Computed values

| compound | space group | functional | result |
|---|---|---|---|
| K2AgAl3F12 | R-3m | DFT (r2SCAN) | potassium electric field gradient (Vzz) -0.99 ×10²¹ V/m²; K-site field-gradient asymmetry parameter 0.00; K quadrupolar coupling constant CQ (absolute value) 1.44 MHz; highest K NQR frequency 0.720 MHz; silver electric field gradient (Vzz) 6.23 ×10²¹ V/m²; Ag-site field-gradient asymmetry parameter 0.00 |
| Ta2Nb2Mn | I4/mmm | DFT (r2SCAN) | tantalum electric field gradient (Vzz) 2.56 ×10²¹ V/m²; Ta-site field-gradient asymmetry parameter 0.00; Ta quadrupolar coupling constant CQ (absolute value) 196 MHz; highest Ta NQR frequency 42.0 MHz; niobium electric field gradient (Vzz) 2.35 ×10²¹ V/m²; Nb-site field-gradient asymmetry parameter 0.00 |
| CaZn4Al2 | I4/mmm | DFT (r2SCAN) | calcium electric field gradient (Vzz) -0.05 ×10²¹ V/m²; Ca-site field-gradient asymmetry parameter 0.00; Ca quadrupolar coupling constant CQ (absolute value) 0.046 MHz; highest Ca NQR frequency 0.010 MHz; zinc electric field gradient (Vzz) 1.24 ×10²¹ V/m²; Zn-site field-gradient asymmetry parameter 0.31 |
| Ti4Al2CN | P-3m1 | DFT (r2SCAN) | aluminum electric field gradient (Vzz) -4.31 ×10²¹ V/m²; Al-site field-gradient asymmetry parameter 0.00; Al quadrupolar coupling constant CQ (absolute value) 15.3 MHz; highest Al NQR frequency 4.58 MHz; carbon electric field gradient (Vzz) 0.35 ×10²¹ V/m²; C-site field-gradient asymmetry parameter 0.00 |
| Sr2Mg3Zn2 | C2/m | DFT (r2SCAN) | strontium electric field gradient (Vzz) 4.33 ×10²¹ V/m²; Sr-site field-gradient asymmetry parameter 0.73; Sr quadrupolar coupling constant CQ (absolute value) 31.9 MHz; highest Sr NQR frequency 5.08 MHz; zinc electric field gradient (Vzz) 2.17 ×10²¹ V/m²; Zn-site field-gradient asymmetry parameter 0.76 |
| YCoC2 | Cmcm | DFT (r2SCAN) | yttrium electric field gradient (Vzz) 5.80 ×10²¹ V/m²; Y-site field-gradient asymmetry parameter 0.95; cobalt electric field gradient (Vzz) 2.55 ×10²¹ V/m²; Co-site field-gradient asymmetry parameter 0.55; Co quadrupolar coupling constant CQ (absolute value) 25.9 MHz; highest Co NQR frequency 5.37 MHz |
| KTlMn2Br6 | C2/c | r²SCAN+U+rVV10 | manganese electric field gradient (Vzz) 4.10 ×10²¹ V/m²; Mn-site field-gradient asymmetry parameter 0.64; Mn quadrupolar coupling constant CQ (absolute value) 32.8 MHz; highest Mn NQR frequency 9.20 MHz |
| Cs2PbAt2Cl2 | I4/mmm | r²SCAN+rVV10 | astatine electric field gradient (Vzz) 38.5 ×10²¹ V/m²; At-site field-gradient asymmetry parameter 0.00; chlorine electric field gradient (Vzz) 8.13 ×10²¹ V/m²; Cl-site field-gradient asymmetry parameter 0.26; Cl quadrupolar coupling constant CQ (absolute value) 16.1 MHz; highest Cl NQR frequency 8.12 MHz |
| Cu2InF8 | C2/m | DFT (r2SCAN) | copper electric field gradient (Vzz) -4.76 ×10²¹ V/m²; Cu-site field-gradient asymmetry parameter 0.11; Cu quadrupolar coupling constant CQ (absolute value) 25.3 MHz; highest Cu NQR frequency 12.7 MHz; indium electric field gradient (Vzz) 7.88 ×10²¹ V/m²; In-site field-gradient asymmetry parameter 0.34 |
| BaTiSe2S | P4/mmm | r²SCAN+rVV10 | barium electric field gradient (Vzz) -0.53 ×10²¹ V/m²; Ba-site field-gradient asymmetry parameter 0.00; Ba quadrupolar coupling constant CQ (absolute value) 3.02 MHz; highest Ba NQR frequency 1.51 MHz; titanium electric field gradient (Vzz) -3.34 ×10²¹ V/m²; Ti-site field-gradient asymmetry parameter 0.00 |
| YbZrAs2 | R-3m | DFT (r2SCAN) | zirconium electric field gradient (Vzz) -1.86 ×10²¹ V/m²; Zr-site field-gradient asymmetry parameter 0.00; Zr quadrupolar coupling constant CQ (absolute value) 7.91 MHz; highest Zr NQR frequency 2.37 MHz; arsenic electric field gradient (Vzz) -0.69 ×10²¹ V/m²; As-site field-gradient asymmetry parameter 0.00 |
| SrCa7Mn5Ti3O23 | P1 | r²SCAN+U | strontium electric field gradient (Vzz) 3.94 ×10²¹ V/m²; Sr-site field-gradient asymmetry parameter 0.61; Sr quadrupolar coupling constant CQ (absolute value) 29.1 MHz; highest Sr NQR frequency 4.69 MHz |
| AgMg3(CO3)4 | C2 | DFT (r2SCAN) | silver electric field gradient (Vzz) -11.0 ×10²¹ V/m²; Ag-site field-gradient asymmetry parameter 0.57 |
| Tl2Pb3ThTe6 | C2/m | r²SCAN+rVV10 | thallium electric field gradient (Vzz) -1.18 ×10²¹ V/m²; Tl-site field-gradient asymmetry parameter 0.07; thorium electric field gradient (Vzz) 6.32 ×10²¹ V/m²; Th-site field-gradient asymmetry parameter 0.67; Th quadrupolar coupling constant CQ (absolute value) 475 MHz; highest Th NQR frequency 133 MHz |
| Y2RhGeSi | C2/m | DFT (r2SCAN) | silicon electric field gradient (Vzz) 2.45 ×10²¹ V/m²; Si-site field-gradient asymmetry parameter 0.28 |
| Pd3Au2B | Immm | DFT (r2SCAN) | boron electric field gradient (Vzz) 0.18 ×10²¹ V/m²; B-site field-gradient asymmetry parameter 0.83; B quadrupolar coupling constant CQ (absolute value) 0.177 MHz; highest B NQR frequency 0.098 MHz |
| SrIrPdGaSn | P4/nmm | DFT (r2SCAN) | strontium electric field gradient (Vzz) -1.00 ×10²¹ V/m²; Sr-site field-gradient asymmetry parameter 0.00; Sr quadrupolar coupling constant CQ (absolute value) 7.41 MHz; highest Sr NQR frequency 1.23 MHz; palladium electric field gradient (Vzz) -3.31 ×10²¹ V/m²; Pd-site field-gradient asymmetry parameter 0.00 |
| Sc2NiPd | P4/mmm | DFT (r2SCAN) | scandium electric field gradient (Vzz) -0.07 ×10²¹ V/m²; Sc-site field-gradient asymmetry parameter 0.00; Sc quadrupolar coupling constant CQ (absolute value) 0.355 MHz; highest Sc NQR frequency 0.076 MHz; nickel electric field gradient (Vzz) 0.72 ×10²¹ V/m²; Ni-site field-gradient asymmetry parameter 0.00 |
| PdAuSn6 | C2/m | DFT (r2SCAN) | palladium electric field gradient (Vzz) 1.83 ×10²¹ V/m²; Pd-site field-gradient asymmetry parameter 0.28; Pd quadrupolar coupling constant CQ (absolute value) 29.3 MHz; highest Pd NQR frequency 8.66 MHz |
| Nb2ZnIn | P4/mmm | DFT (r2SCAN) | niobium electric field gradient (Vzz) 5.32 ×10²¹ V/m²; Nb-site field-gradient asymmetry parameter 0.22; Nb quadrupolar coupling constant CQ (absolute value) 41.2 MHz; highest Nb NQR frequency 6.83 MHz; zinc electric field gradient (Vzz) -6.41 ×10²¹ V/m²; Zn-site field-gradient asymmetry parameter 0.00 |
| Ce3ScO4Br4 | Amm2 | r²SCAN+rVV10 | scandium electric field gradient (Vzz) 7.27 ×10²¹ V/m²; Sc-site field-gradient asymmetry parameter 0.55; Sc quadrupolar coupling constant CQ (absolute value) 38.7 MHz; highest Sc NQR frequency 8.03 MHz |
| AuInF6 | P41212 | DFT (r2SCAN) | indium electric field gradient (Vzz) 12.4 ×10²¹ V/m²; In-site field-gradient asymmetry parameter 0.31; In quadrupolar coupling constant CQ (absolute value) 231 MHz; highest In NQR frequency 38.2 MHz |
| PdPtBi2 | P-3m1 | DFT (r2SCAN) | palladium electric field gradient (Vzz) -6.86 ×10²¹ V/m²; Pd-site field-gradient asymmetry parameter 0.00; Pd quadrupolar coupling constant CQ (absolute value) 109 MHz; highest Pd NQR frequency 32.8 MHz; bismuth electric field gradient (Vzz) 3.58 ×10²¹ V/m²; Bi-site field-gradient asymmetry parameter 0.00 |
| Ba2CaIn2P4 | C2/m | r²SCAN+rVV10 | barium electric field gradient (Vzz) -2.96 ×10²¹ V/m²; Ba-site field-gradient asymmetry parameter 0.18; Ba quadrupolar coupling constant CQ (absolute value) 16.9 MHz; highest Ba NQR frequency 8.50 MHz; calcium electric field gradient (Vzz) 4.60 ×10²¹ V/m²; Ca-site field-gradient asymmetry parameter 0.05 |